First-principles data

Task: estimate the r2SCAN+rVV10 with HSE06 band edges result for niobium incorporated on the zirconium sublattice (Nb_Zr) in Ba2ZrS4 (I4/mmm) (remark: further charges may be stable; The perfect crystal gains by a distortion that a defect or a carrier set off in another calculation, so it is probably unstable at 0 K, and these numbers are for the undistorted form).
Answer: photoluminescence linewidth at 300 K for recombination of a valence-band hole with the defect in charge state 0 0.32 eV

Task: estimate the PBEsol+DMFT result for Mn2FeCoC4 (I-4).
Answer: largest persistent d-electron local moment in the paramagnet 0.704 μB, largest instantaneous d-shell moment m_inst 1.988 μB and mass enhancement m*/m 1.915

Task: estimate the r2SCAN result for ordered RhIn0.8Ga0.2 (P4/mmm).
Answer: V/N 15.9 Å³ per atom

Task: estimate the r2SCAN+rVV10 result for C9H10NO12Tb (P-1).
Answer: electron effective mass 8.10 m_0

Task: estimate the r2SCAN result for MgIrCuSn (F-43m).
Answer: formation enthalpy -0.20 eV/atom

Q: What does MACE-MPA-0 (machine-learned potential) give for La2Au6Al (P-3m1) (+1.6% uniaxial deformation along [0001])?
A: The V/N is 22.3 Å³ per atom.

Q: What does r2SCAN give for PbBi2Nb2O9 (Cmc21)?
A: The u_rms(Pb) along a at 298 K is 0.102 Å, the root mean square displacement (RMSD) of Pb along the crystallographic b axis at 298 K is 0.108 Å, the Pb c-axis RMS displacement at 298 K is 0.090 Å, the u_rms(Bi) along a at 298 K is 0.103 Å, the root mean square displacement (RMSD) of Bi along the crystallographic b axis at 298 K is 0.091 Å and the Bi c-axis RMS displacement at 298 K is 0.100 Å.

Q: What does HSE06 give for the (10-1) facet of YAgSn2Se4 (P2/m) (a half layer of AgSnSe2 termination above YSnSe2, from the bulk band edges)?
A: The conduction band minimum below the vacuum level is 4.07 eV.